Computed values

With r²SCAN, we obtain for Pt3 Ru1 Sc4 [No. 139] a width of hyperbolic range of 0.00 eV and a mean interband ε2 from 800 to 2500 nm of 35.

Calculations on the Be1 S3 Si1 (100) surface [No. 132] with r²SCAN yield a surface ionization energy of 6.48 eV.

Calculations on amorphous W55Mo45 with r²SCAN (remark: a learned potential made the glass; some cells are partly ordered) yield a harmonic heat capacity (100 K) of 0.117 J/(g K), a harmonic heat capacity (150 K) of 0.143 J/(g K), a harmonic heat capacity (200 K) of 0.155 J/(g K), a harmonic heat capacity (250 K) of 0.161 J/(g K), a harmonic heat capacity (300 K) of 0.164 J/(g K) and a harmonic heat capacity (400 K) of 0.168 J/(g K).

Calculations on Dy2 O2 Se1 [No. 164] with MACE-MPA-0 (machine-learned potential) (remark: without LO-TO splitting) yield a highest zone-center phonon of 415 cm⁻¹.